α-Ga4GeO8 (C2/m, #12) (temperature: 300, grain: 20) was studied in PBEsol, where its κ_lat,c (300 K, BTE, PBEsol) equals 11.38 W/(m K).
HgCdS2 (Pna21) (temperature: 300) was studied in PBEsol, where its κ_lat,c (300 K, BTE, PBEsol) equals 1.41 W/(m K).